Simulation summary

| Crystal | Space group | Theory | Result |
|---|---|---|---|
| Hg3Zn3Se4Te2 | Cm | r²SCAN+D3(BJ) | effective mass of electrons 0.04 m0 |
| MgF2(100)/trigonal GeO2(10-10) interface, lattice match 4 | - | r²SCAN+rVV10 | minimum interfacial distance 1.76 Å |